Simulation summary

PET-OMat-S (machine-learned potential) run on intermetallic Hf₂Ni₄ZnGa (P-3m1) finished: cell volume = 115.0 Å³, number of atoms in the cell = 8
MS-B86bl run on CaTe (Pm-3m) finished: cell volume = 61.74 Å³, number of formula units Z = 1
r2SCAN+U+rVV10 run on Rb₂CoPdCl₆ (rubidium cobalt palladium chloride) (Fm-3m) finished: cell volume = 957.2 Å³, number of formula units Z = 4, volume per atom = 23.93 Å³
optB88-vdW run on intermetallic Nb₇Cr (Cmmm) finished: cell volume = 275.3 Å³, number of atoms in the cell = 16, volume per atom = 17.21 Å³
revTPSS run on Ag₃AuTeSe (R3) finished: cell volume (hexagonal axes) = 415.9 Å³, number of formula units Z = 3
DFT-PBEsol run on beta-cristobalite AlPO₄ (F-43m) finished: cell volume (24 atoms) = 424.3 Å³
DFT-PBEsol run on CdSnF4 (Pnna) finished: cell volume (Z = 4) = 363.1 Å³, volume per atom = 15.13 Å³
DFT-r2SCAN run on intermetallic LiTaPtHg (F-43m) finished: cell volume (16 atoms) = 255.7 Å³
r2SCAN+rVV10 run on intermetallic Ti₅Mo₄Ru (P4/mmm) finished: cell volume (10 atoms) = 152.9 Å³
DFT-PBEsol run on Ba2SnO4 (Fddd) finished: cell volume = 1117 Å³, number of atoms in the cell = 56, volume per atom = 19.95 Å³
DFT-HSE06 run on BaCO₃ (Pmmn) finished: cell volume (Z = 2) = 135.1 Å³
DFT-r2SCAN run on intermetallic UAu₂Bi₆ (P-3m1) finished: cell volume = 290.3 Å³, number of formula units Z = 1
PBE+D3(BJ) run on WMoTe4 (Pm) finished: cell volume = 291.1 Å³, number of atoms in the cell = 12, volume per atom = 24.26 Å³
DFT-r2SCAN run on B2 RhGa (Pm-3m) finished: cell volume = 27.11 Å³, number of atoms in the cell = 2
DFT-PBEsol run on AgSbS₃ (C2/m) finished: cell volume (20 atoms) = 464.3 Å³
PET-MAD-S 1.6 (machine-learned potential) run on InBAl2N4 (P3m1) finished: cell volume (Z = 1) = 84.47 Å³, volume per atom = 10.56 Å³
DFT-PBEsol run on Na₂CN₂ (C2/m) finished: cell volume = 128.5 Å³, number of formula units Z = 2, volume per atom = 12.85 Å³
GFN1-xTB (tight binding) run on Ge finished: cell volume = 195.1 Å³, number of atoms in the cell = 8, volume per atom = 24.39 Å³
DFT-r2SCAN run on intermetallic Ag₄Hg (I4/m) finished: cell volume (Z = 2) = 181.0 Å³
r2SCAN+D3(BJ) run on Sn₄S₆TeSe (P1) finished: cell volume (12 atoms) = 303.7 Å³, volume per atom = 25.31 Å³
DFT-PBE run on tetragonal perovskite NaTaO₃ finished: cell volume = 122.8 Å³, number of formula units Z = 2
SevenNet-l3i5 (machine-learned potential) run on PdSn₃P₄ (palladium tin phosphide) (I-42m) finished: cell volume (Z = 2) = 397.9 Å³
DFT-r2SCAN run on Hf₂PdSi₂ (hafnium palladium silicide) (C2/m) finished: cell volume (20 atoms) = 331.2 Å³
revTPSS run on galena (PbS) (Fm-3m) finished: cell volume = 212.7 Å³, number of atoms in the cell = 8, volume per atom = 26.58 Å³
DFT-r2SCAN run on intermetallic Zr₆PdIn₂ (P-62m) finished: cell volume = 200.2 Å³, number of atoms in the cell = 9, volume per atom = 22.24 Å³
DFT-r2SCAN run on PrZn₃WN₅ (praseodymium zinc tungsten nitride) (P2₁3) finished: cell volume (40 atoms) = 659.2 Å³, volume per atom = 16.48 Å³
PBEsol0 run on Li₂CuRh₃S₆ (lithium copper rhodium sulfide) (R-3) finished: cell volume (hexagonal axes) = 536.9 Å³, number of formula units Z = 3, volume per atom = 14.91 Å³
vdW-DF3-opt2 run on intermetallic TaMo₁₅ (Pm-3m) finished: cell volume = 250.6 Å³, number of atoms in the cell = 16
DFT-r2SCAN run on intermetallic Pt₃In (I4/mmm) finished: cell volume = 260.1 Å³, number of atoms in the cell = 16
DFT-r2SCAN run on intermetallic LiRhBi (F-43m) finished: cell volume = 240.8 Å³, number of formula units Z = 4, volume per atom = 20.07 Å³
SevenNet-l3i5 (machine-learned potential) run on Sn₂SiGe₂ (Imm2) finished: cell volume = 542.7 Å³, number of formula units Z = 4
DFT-PBEsol run on In₃P₂As (P3m1) finished: cell volume (6 atoms) = 157.9 Å³, volume per atom = 26.31 Å³